Computed values

Calculations on MnRb3Cl6 in P21/c with r²SCAN+U+rVV10 yield an energy above the convex hull of 43 meV atom⁻¹ and a mass per unit volume of 2.87 g/cc.
Calculations on Sn2CoF11 in Ibam with r²SCAN+U yield an energy above the convex hull of 118 meV atom⁻¹, a mass per unit volume of 4.57 g/cc and a heat of formation with spin-orbit effects included of -2.372 eV atom⁻¹.
With r²SCAN+rVV10, we obtain for CsTe2Se in P-1 an energy above the convex hull of 83 meV atom⁻¹, a cohesive energy (E_coh) of 2.69 eV atom⁻¹, a mass per unit volume of 4.81 g/cc and a heat of formation with spin-orbit effects included of -0.569 eV atom⁻¹.
With r²SCAN+rVV10, we obtain for PbRbAs in P3m1 an energy above the convex hull of 10 meV atom⁻¹, a cohesive energy (E_coh) of 2.77 eV atom⁻¹, a mass per unit volume of 5.86 g/cc and a heat of formation with spin-orbit effects included of -0.428 eV atom⁻¹.
Calculations on Ca4NBr5 in C2/m with r²SCAN+rVV10 yield an energy above the convex hull of 37 meV atom⁻¹, a cohesive energy (E_coh) of 4.12 eV atom⁻¹ and a mass per unit volume of 3.63 g/cc.
With r²SCAN+rVV10, we obtain for CsRb2At3 in P-3m1 an energy above the convex hull of 16 meV atom⁻¹, a mass per unit volume of 4.73 g/cc and a heat of formation with spin-orbit effects included of -1.421 eV atom⁻¹.
Experiment gives K3NaCr2O8 (hexagonal, P-3m1) a density of 2.767 g/cm³. Calculations on K3NaCr2O8 in C2/c with r2SCAN yield an energy above the convex hull of 0.0 meV atom⁻¹, a cohesive energy (E_coh) of 4.52 eV atom⁻¹ and a mass per unit volume of 2.82 g/cc.
In the lab, LaLiCs2Cl6 (elpasolite, Fm-3m) shows a density of 3.3 g/cm³ (single crystal, Ce-doped). Calculations on elpasolite LaLiCs2Cl6 with r²SCAN+rVV10 yield an energy above the convex hull of 14 meV atom⁻¹, a cohesive energy (E_coh) of 4.06 eV atom⁻¹ and a mass per unit volume of 3.47 g/cc.
Calculations on YSc3(BO3)4 in P-1 with r2SCAN yield an energy above the convex hull of 14 meV atom⁻¹, a cohesive energy (E_coh) of 7.04 eV atom⁻¹ and a mass per unit volume of 3.64 g/cc.
Calculations on ThK2Br2Cl4 in I4/mmm with r²SCAN+rVV10 yield an energy above the convex hull of 82 meV atom⁻¹, a cohesive energy (E_coh) of 4.08 eV atom⁻¹, a mass per unit volume of 3.47 g/cc and a heat of formation with spin-orbit effects included of -2.259 eV atom⁻¹.
With r²SCAN+rVV10, we obtain for PuY3Tl4Se8 in R-3m an energy above the convex hull of 0.0 meV atom⁻¹, a cohesive energy (E_coh) of 4.54 eV atom⁻¹, a mass per unit volume of 7.04 g/cc and a heat of formation with spin-orbit effects included of -1.512 eV atom⁻¹.
With r²SCAN+rVV10, we obtain for Ba4KCl10 in C2/m an energy above the convex hull of 67 meV atom⁻¹, a cohesive energy (E_coh) of 4.21 eV atom⁻¹ and a mass per unit volume of 3.27 g/cc.
Calculations on Rb6InAs3 in P21/m with r²SCAN+rVV10 yield an energy above the convex hull of 0.0 meV atom⁻¹, a cohesive energy (E_coh) of 2.24 eV atom⁻¹ and a mass per unit volume of 3.99 g/cc.
Calculations on Na2BaAs4 in C2/c with r²SCAN+rVV10 yield an energy above the convex hull of 56 meV atom⁻¹, a cohesive energy (E_coh) of 3.05 eV atom⁻¹ and a mass per unit volume of 4.36 g/cc.
Calculations on KRbCsSb in P-3m1 with r²SCAN+rVV10 yield an energy above the convex hull of 23 meV atom⁻¹, a cohesive energy (E_coh) of 1.89 eV atom⁻¹, a mass per unit volume of 3.32 g/cc and a heat of formation with spin-orbit effects included of -0.559 eV atom⁻¹.
Calculations on Au2BaGeS4 in C2221 with r2SCAN yield an energy above the convex hull of 0.0 meV atom⁻¹, a cohesive energy (E_coh) of 3.96 eV atom⁻¹, a mass per unit volume of 6.09 g/cc and a heat of formation with spin-orbit effects included of -0.878 eV atom⁻¹.
With r2SCAN, we obtain for Ho2ZnS2O14Te2 in P-1 (remark: 4f levels left out) an energy above the convex hull of 0.0 meV atom⁻¹, a mass per unit volume of 5.52 g/cc and a heat of formation with spin-orbit effects included of -2.083 eV atom⁻¹.
Calculations on CsNbO9S2 in Pnma with r2SCAN yield an energy above the convex hull of 0.0 meV atom⁻¹, a cohesive energy (E_coh) of 4.94 eV atom⁻¹ and a mass per unit volume of 3.47 g/cc.
With r2SCAN, we obtain for Rb3Na2RhF9 in P-3m1 an energy above the convex hull of 27 meV atom⁻¹, a cohesive energy (E_coh) of 3.80 eV atom⁻¹ and a mass per unit volume of 3.95 g/cc.
With r2SCAN, we obtain for RuAlCa2O6 in P4/mmm an energy above the convex hull of 60 meV atom⁻¹, a cohesive energy (E_coh) of 5.65 eV atom⁻¹ and a mass per unit volume of 4.64 g/cc.
Calculations on Cs3B6H12Se4Br in P63mc with r2SCAN yield an energy above the convex hull of 0.0 meV atom⁻¹, a cohesive energy (E_coh) of 3.54 eV atom⁻¹ and a mass per unit volume of 3.27 g/cc.
Calculations on Ni2CoV3P6O24 in P1 with r²SCAN+U yield an energy above the convex hull of 37 meV atom⁻¹ and a mass per unit volume of 3.53 g/cc.
With r²SCAN+rVV10, we obtain for Cs2Br5Cl12 in C2/m an energy above the convex hull of 71 meV atom⁻¹, a cohesive energy (E_coh) of 1.89 eV atom⁻¹ and a mass per unit volume of 3.04 g/cc.
With r2SCAN, we obtain for stetindite (CeSiO4) an energy above the convex hull of 22 meV atom⁻¹, a cohesive energy (E_coh) of 6.68 eV atom⁻¹ and a mass per unit volume of 5.06 g/cc.
With r²SCAN+rVV10, we obtain for InTlCl3 in P-3 an energy above the convex hull of 1 meV atom⁻¹, a cohesive energy (E_coh) of 3.09 eV atom⁻¹, a mass per unit volume of 4.75 g/cc and a heat of formation with spin-orbit effects included of -1.267 eV atom⁻¹.
With r2SCAN, we obtain for ZnSr2Ge2O7 melilite an energy above the convex hull of 0.0 meV atom⁻¹, a cohesive energy (E_coh) of 5.12 eV atom⁻¹ and a mass per unit volume of 4.67 g/cc.
Calculations on FeK2Cl4 in P21 with r²SCAN+U+rVV10 yield an energy above the convex hull of 41 meV atom⁻¹ and a mass per unit volume of 2.32 g/cc.
With r²SCAN+U, we obtain for NiZnMgF6 in P-31c an energy above the convex hull of 41 meV atom⁻¹ and a mass per unit volume of 4.43 g/cc.
Calculations on CaSr5Te6 in C2/m with r²SCAN+rVV10 yield an energy above the convex hull of 6 meV atom⁻¹, a cohesive energy (E_coh) of 4.26 eV atom⁻¹, a mass per unit volume of 4.76 g/cc and a heat of formation with spin-orbit effects included of -2.007 eV atom⁻¹.
With r²SCAN+rVV10, we obtain for C20H30N8O8 in P-1 an energy above the convex hull of 277 meV atom⁻¹, a cohesive energy (E_coh) of 4.57 eV atom⁻¹ and a mass per unit volume of 1.44 g/cc.
With r²SCAN+U, we obtain for NiCs3F7 in P4/mbm an energy above the convex hull of 0.0 meV atom⁻¹ and a mass per unit volume of 4.61 g/cc.
Calculations on In3MgTl3Br8 in R-3m with r²SCAN+rVV10 yield an energy above the convex hull of 73 meV atom⁻¹, a cohesive energy (E_coh) of 2.86 eV atom⁻¹, a mass per unit volume of 4.88 g/cc and a heat of formation with spin-orbit effects included of -0.914 eV atom⁻¹.